Calculations on Sr22Nb10O47 (P1) with r2SCAN yield a shear elastic modulus of 41 GPa and an E of 107 GPa. Calculations on In2 Se5 Sn2 (C2/m) with r2SCAN+rVV10 yield a shear elastic modulus of 7.1 GPa, an E of 19.6 GPa, a Poisson's ratio of 0.37, a density of 5.24 g/cm³, a bulk modulus under hydrostatic loading of 17.6 GPa and a Ranganathan–Ostoja-Starzewski anisotropy index of 10. Calculations on C₉H₁₈S₂Te (P2₁) with r2SCAN+rVV10 yield a shear elastic modulus of 5.1 GPa, an E of 13.5 GPa, a Poisson's ratio of 0.32, a density of 1.85 g/cm³, a bulk modulus under hydrostatic loading of 11.9 GPa and a Ranganathan–Ostoja-Starzewski anisotropy index of 1.7. Calculations on As6 Co20 K1 (P3̄m1) with r2SCAN yield a shear elastic modulus of 36 GPa and an E of 98 GPa. With r2SCAN, we obtain for triclinic tungstia a shear elastic modulus of 43 GPa and an E of 97 GPa. With r2SCAN+U, we obtain for Ba1 Nd2 Ni1 O5 (Immm) a shear elastic modulus of 63.1 GPa, an E of 163 GPa, a Poisson's ratio of 0.29, a density of 7.00 g/cm³, a bulk modulus under hydrostatic loading of 131 GPa and a Ranganathan–Ostoja-Starzewski anisotropy index of 0.68. With r2SCAN, we obtain for Cu2 Pt5 Ta1 (I4/mmm) a shear elastic modulus of 89.3 GPa, an E of 238 GPa, a Poisson's ratio of 0.33, a density of 18.3 g/cm³, a bulk modulus under hydrostatic loading of 239 GPa and a Ranganathan–Ostoja-Starzewski anisotropy index of 0.86. Calculations on Y8As3PSe4 (R-3m) with r2SCAN yield a shear elastic modulus of 53.5 GPa, an E of 132 GPa, a Poisson's ratio of 0.23, a density of 5.51 g/cm³, a bulk modulus under hydrostatic loading of 81.6 GPa and a Ranganathan–Ostoja-Starzewski anisotropy index of 0.73. Calculations on In1 Pd9 Sb2 (P4/mmm) with r2SCAN yield a shear elastic modulus of 53.6 GPa, an E of 145 GPa, a Poisson's ratio of 0.35, a density of 11.3 g/cm³, a bulk modulus under hydrostatic loading of 162 GPa and a Ranganathan–Ostoja-Starzewski anisotropy index of 0.18. With r2SCAN+rVV10, we obtain for Ge2 Li2 Se2 Te1 (R3̄m) a shear elastic modulus of 31 GPa and an E of 78 GPa. With r2SCAN, we obtain for Pd4Au3In (I4/mmm) a shear elastic modulus of 45 GPa and an E of 124 GPa. With r2SCAN+rVV10, we obtain for Hg2SiSe4 (I-4) a shear elastic modulus of 19 GPa and an E of 49 GPa. Calculations on La1 Mo2 O8 Sr1 (I4̄) with r2SCAN+U yield a shear elastic modulus of 36.9 GPa, an E of 97.9 GPa, a Poisson's ratio of 0.33, a density of 5.25 g/cm³, a bulk modulus under hydrostatic loading of 91.6 GPa and a Ranganathan–Ostoja-Starzewski anisotropy index of 1.0. Calculations on Ba4 Mn3 O12 Zr1 (R3̄m) with r2SCAN+U yield a shear elastic modulus of 67.0 GPa, an E of 172 GPa, a Poisson's ratio of 0.29, a density of 6.18 g/cm³, a bulk modulus under hydrostatic loading of 134 GPa and a Ranganathan–Ostoja-Starzewski anisotropy index of 0.58. With r2SCAN+rVV10, we obtain for Cs2 Gd1 Na1 P2 (Ibam) a shear elastic modulus of 11.5 GPa, an E of 29.9 GPa, a Poisson's ratio of 0.30, a density of 4.21 g/cm³, a bulk modulus under hydrostatic loading of 24.7 GPa and a Ranganathan–Ostoja-Starzewski anisotropy index of 0.90. Calculations on silicon(IV) sulfide (P2₁/c) with r2SCAN+rVV10 yield a shear elastic modulus of 12 GPa and an E of 30 GPa. With r2SCAN, we obtain for Au5Al4 (Immm) a shear elastic modulus of 34.3 GPa, an E of 94.4 GPa, a Poisson's ratio of 0.38, a density of 12.2 g/cm³, a bulk modulus under hydrostatic loading of 122 GPa and a Ranganathan–Ostoja-Starzewski anisotropy index of 1.6. Calculations on Ba2 Nb4 O18 Ti3 (P2₁/c) with r2SCAN yield a shear elastic modulus of 58 GPa and an E of 148 GPa. With r2SCAN, we obtain for Ba1 O6 Ru1 Sb1 (P312) a shear elastic modulus of 40.3 GPa, an E of 106 GPa, a Poisson's ratio of 0.32, a density of 5.44 g/cm³, a bulk modulus under hydrostatic loading of 90.9 GPa and a Ranganathan–Ostoja-Starzewski anisotropy index of 1.1. With r2SCAN, we obtain for Pd1 Ru4 Sc5 (P4/mmm) a shear elastic modulus of 58.3 GPa, an E of 154 GPa, a Poisson's ratio of 0.32, a density of 7.38 g/cm³, a bulk modulus under hydrostatic loading of 144 GPa and a Ranganathan–Ostoja-Starzewski anisotropy index of 0.44. With r2SCAN, we obtain for Ni2CuZn3 (P4/mmm) a shear elastic modulus of 51.7 GPa, an E of 140 GPa, a Poisson's ratio of 0.35, a density of 8.79 g/cm³, a bulk modulus under hydrostatic loading of 155 GPa and a Ranganathan–Ostoja-Starzewski anisotropy index of 5.9. With r2SCAN+U, we obtain for O3-NaCrO2 (R-3m) a shear elastic modulus of 92 GPa and an E of 225 GPa. Calculations on Pd1 Pt9 Ti2 (P4/mmm) with r2SCAN yield a shear elastic modulus of 94.9 GPa, an E of 253 GPa, a Poisson's ratio of 0.33, a density of 18 g/cm³, a bulk modulus under hydrostatic loading of 251 GPa and a Ranganathan–Ostoja-Starzewski anisotropy index of 0.26. With r2SCAN, we obtain for Hf1 P1 Zr1 (Pnma) a shear elastic modulus of 76 GPa and an E of 192 GPa. With r2SCAN, we obtain for C1 La1 Ni1 (P4₂/mmc) a shear elastic modulus of 44 GPa and an E of 117 GPa. With r2SCAN+rVV10, we obtain for C₆H₁₆Cl₂P₂Sn (P1̄) a shear elastic modulus of 6.1 GPa, an E of 15.7 GPa, a Poisson's ratio of 0.30, a density of 1.93 g/cm³, a bulk modulus under hydrostatic loading of 12.4 GPa and a Ranganathan–Ostoja-Starzewski anisotropy index of 2.0. With r2SCAN+rVV10, we obtain for As1 Si1 Te3 (R3̄) a shear elastic modulus of 16.3 GPa, an E of 41.1 GPa, a Poisson's ratio of 0.26, a density of 5.43 g/cm³, a bulk modulus under hydrostatic loading of 24.0 GPa and a Ranganathan–Ostoja-Starzewski anisotropy index of 2.8. Calculations on Ir1 Mn1 Ta1 Zn1 (I4̄m2) with r2SCAN yield a shear elastic modulus of 53.3 GPa, an E of 146 GPa, a Poisson's ratio of 0.37, a density of 13.8 g/cm³, a bulk modulus under hydrostatic loading of 194 GPa and a Ranganathan–Ostoja-Starzewski anisotropy index of 13. With r2SCAN, we obtain for Fe1 Ru2 Si1 (P4/mmm) a shear elastic modulus of 143 GPa, an E of 363 GPa, a Poisson's ratio of 0.27, a density of 9.42 g/cm³, a bulk modulus under hydrostatic loading of 265 GPa and a Ranganathan–Ostoja-Starzewski anisotropy index of 0.02. With PBEsol, we obtain for AcCoNi2 (R-3m) a shear elastic modulus of 29 GPa and an E of 80 GPa. With r2SCAN, we obtain for Pt4 Ta1 Zr1 (C2/m) a shear elastic modulus of 80.6 GPa, an E of 216 GPa, a Poisson's ratio of 0.34, a density of 17.3 g/cm³, a bulk modulus under hydrostatic loading of 227 GPa and a Ranganathan–Ostoja-Starzewski anisotropy index of 1.0. With r2SCAN, we obtain for Ir1 Rh2 V3 (Cmmm) a shear elastic modulus of 110 GPa, an E of 286 GPa, a Poisson's ratio of 0.30, a density of 11.2 g/cm³, a bulk modulus under hydrostatic loading of 232 GPa and a Ranganathan–Ostoja-Starzewski anisotropy index of 0.90.